Within r2SCAN, rhombohedral Ir3RhEu2 (R-3m) is found to have a calculated bandgap energy of 0.00 eV.

Within r2SCAN, the (0001) surface of NiPt2Ag (R-3m) (ending in Ag over Pt and, on the other side, ending in Pt over Ni) is found to have a γ_avg of 1.07 J m-2 and a mean tensile surface stress averaged over in-plane directions of 2.1 N/m.

monoclinic SrSiP2O8 (C2/m) was studied in r2SCAN, where its elastic constant C11 equals 159 GPa, its elastic constant C12 equals 84.7 GPa, its elastic constant C13 equals 30.2 GPa, its elastic constant C22 equals 331 GPa, its elastic constant C23 equals 51.0 GPa and its elastic constant C33 equals 146 GPa.

monoclinic Sc5Y3O4 (C2) was studied in SevenNet-0 (machine-learned potential), where its lowest zone-centre optic mode frequency (negative when imaginary) equals -39.11 1/cm.

monoclinic VCaCl4 (C2/m) was studied in r2SCAN+U+rVV10, where its formation energy from the elements equals -2.14 eV per atom.

Within r2SCAN, tetragonal TaLaN2S (P4mm) is found to have a lowest zone-centre optic mode frequency (negative when imaginary) of 104.3 1/cm, a lattice thermal conductivity at 300 K, averaged over x, y and z of 14.29 W/(m K), a 300 K lattice thermal conductivity (LTC) transverse to the c axis of 18.09 W/(m K), a κph ∥ c at 300 K of 6.671 W/(m K) and a direction-averaged lattice contribution to the thermal conductivity at 300 K with every element isotopically pure of 14.32 W/(m K).

Zr2RuPd (P4/mmm) was studied in HISS, where its electronic density of states near the Fermi level (within about 0.4 eV) equals 0.619 states/eV per atom.

An O vacancy in orthorhombic Ti3GeO8 (C222) (site 4h at 0 0.3 0.5, in the growth that favours it most) was studied in r2SCAN with HSE06 band edges (remark: further charges may be stable), where its charge-state +2 formation energy (EF at the VB maximum) equals -4.89 eV and its charge-state 0 formation energy (EF at the VB maximum) equals 2.56 eV.

Within r2SCAN, tetragonal RuTi2Ge2 (P4/mbm) is found to have a Ti 3d partial density of states at the Fermi level per eV per Ti atom of 0.71, a Ru 4d partial density of states at the Fermi level per eV per Ru atom of 0.52, a Ge 4s partial density of states at the Fermi level per eV per Ge atom of 0.008 and a Ge 4p partial density of states at the Fermi level per eV per Ge atom of 0.058.

Within r2SCAN, orthorhombic PuGa2MnO8 (Cmmm) is found to have an atomic volume of 10.8 Å^3/atom.

triclinic Sn2Zn2AsP2Sb (P1) was studied in PET-MAD-S 1.6 (machine-learned potential), where its VRH shear modulus G equals 33.31 GPa, its VRH-averaged elastic modulus E equals 84.03 GPa, its Poisson's ratio (Hill) equals 0.261, its vL (polycrystal) equals 4.475 km s⁻¹, its S-wave velocity of the polycrystalline material equals 2.543 km s⁻¹ and its θD from the mean sound velocity equals 286.9 K.

Within r2SCAN, Mn4SnS8 (R-3m) is found to have a ρ × λ (worst axis) of 36.3 ×10⁻¹⁶ Ω m² and a current spin polarization of 83 %.

Within r2SCAN+rVV10 with HSE06 band edges, I4/mmm VNi3(001) on P42/mnm MgTa2O6(101) (remark: this method failed a lab check: a barrier's change between two metals on one substrate) is found to have a Schottky barrier Φn of 0.735 eV and a Schottky barrier Φp of 3.71 eV.

Ti4MoCo3 (P4/mmm) was studied in r2SCAN, where its shear modulus μ equals 65 GPa.

Within r2SCAN, hexagonal Zn3Ag2Hf (P6/mmm) is found to have a CIELAB lightness L* of 79, a CIE a* of 3, a b* coordinate in CIELAB colour space of 8 and a CIELAB chroma C* of 8.

Within r2SCAN + SOC, tetragonal Ga2CuAsTe2 (I-4m2) (remark: The undoped crystal's own electrons and holes change the coefficient by 10 μV/K or more up to 10¹⁹ per cm³ at 600 K and up to 10¹⁹ at 900 K, and the second set's often at heavier doping and lower temperature too. Those values, of which some even have their sign reversed, hang on the gap, and on giving electrons and holes the same relaxation time. r2SCAN usually makes a gap too narrow. HSE06 gives these bands a gap of 0.77 eV) is found to have a σaa/τ at zero doping and T = 300 K of 0.0029 ×10¹⁸ per Ω m s, a σaa/τ at zero doping and T = 600 K of 0.15 ×10¹⁸ per Ω m s, a σaa/τ at zero doping and T = 900 K of 0.97 ×10¹⁸ per Ω m s, a relaxation-time-normalized electrical conductivity of the undoped crystal parallel to the c axis at 600 K of 0.12 ×10¹⁸ per Ω m s and a relaxation-time-normalized electrical conductivity of the undoped crystal parallel to the c axis at 900 K of 0.71 ×10¹⁸ per Ω m s.

MnRh2Si (Fm-3m) was studied in SevenNet-0 (machine-learned potential), where its vL (polycrystal) equals 5.476 km s⁻¹, its S-wave velocity of the polycrystalline material equals 1.877 km s⁻¹ and its θD from the mean sound velocity equals 267.0 K.

Within PBEsol, neutral interstitial H in trigonal RhBaO6I (P312) (27-atom cell, from the pure elements) is found to have a defect formation enthalpy ΔHf of -0.12 eV.

Within LDA, triclinic C20H16Br4FeS8Se8 (P-1) (-1.6% biaxial strain in the (010) plane) is found to have an electronic density of states near the Fermi level (within about 0.4 eV) of 0.117 states/eV per atom, a spin polarization ratio near the Fermi energy of -40.93 % and a maximum site-projected spin moment of 3.486 μ_B.

trigonal Cu4Pt7Rh (P-3m1) was studied in r2SCAN, where its magnetic polarization J equals 0.076 T and its spin polarization at the Fermi level equals -5 %.

Within r2SCAN, the (100) surface of Rb3PbLa4Ta5O21 (P21/m) is found to have a surface ionization energy of 4.43 eV.

Within r2SCAN+rVV10, cubic NpRbS3 (Pm-3m) is found to have an E_coh of 4.49 eV per atom, a volumetric mass density of 5.03 g cm⁻³ and a formation energy with SOC of -1.514 eV per atom.

Mn at infinite dilution in tetragonal Pd2Fe (I4/mmm) was studied in r2SCAN (remark: it replaces Fe), where its solution energy at the solubility limit equals 0.30 eV, its change in volume on solute incorporation equals 2.7 Å³ per solute atom and its impurity magnetic moment equals 4.0 μ_B.

A neutral Ti vacancy in Ti2Ge3Si (C2221) (site 4b at 0 0.25 0.25, Ti-rich) was studied in r2SCAN, where its unrelaxed defect formation energy equals 3.66 eV and its change in net magnetic moment equals 0.0 μ_B.

trigonal TiScSbO6 (P-31c) was studied in r2SCAN, where its Vzz at the Sc nucleus equals 0.05 ×10²¹ V/m², its Sc quadrupolar asymmetry parameter ηQ equals 0.00, its Sc quadrupolar coupling constant CQ (absolute value) equals 0.266 MHz, its maximum scandium nuclear quadrupole resonance (NQR) frequency equals 0.057 MHz, its Vzz at the Ti nucleus equals 1.99 ×10²¹ V/m² and its Ti quadrupolar asymmetry parameter ηQ equals 0.00.

monoclinic Pb2BrF3 (C2/m) was studied in r2SCAN, where its energy spacing of the two uppermost valence bands equals 0.00 eV.

Antisite Te on the Zn sublattice in zinc-blende ZnTe was studied in DD-RSH-CAM, where its transition level ε(-/2-) measured from the VBM equals 1.72 eV and its transition level ε(-/2-) measured down from the CBM equals 1.08 eV.

Hf2SiGeO8 (Cmmm) was studied in PBEsol, where its hole effective mass mh* harmonically averaged over directions equals 1.675 mₑ, its VRH shear modulus G equals 126.0 GPa, its VRH-averaged elastic modulus E equals 322.4 GPa, its Poisson's ratio (Hill) equals 0.279 and its vL (polycrystal) equals 7.297 km s⁻¹.

Within r2SCAN+rVV10, Ga2Se3(010) (Cc) on MgF2(100) (P4_2/mnm) is found to have a work per unit area to separate the interface into two free surfaces of 0.18 J m-2, a shortest interatomic distance across the interface of 2.20 Å and an interface dipole of 0.03 eV.

tetragonal RhCaSi3 (I4mm) was studied in HSE06 (remark: doubtful: it includes the strain energy of another functional's geometry), where its formation energy from the elements equals -0.67 eV per atom.

monoclinic Er2HoTl3Te6 (C2/m) was studied in r2SCAN+rVV10, where its mh* (⊥ ab plane) equals 0.15 mₑ, its a-axis hole effective mass equals 0.28 mₑ and its b-axis hole mass mh,b equals 0.28 mₑ.

Within PET-OMat-S (machine-learned potential), Nb at the W position in cubic WN2 (Fd-3m) (1 in 8) is found to have a substitutional energy of 0.18 eV.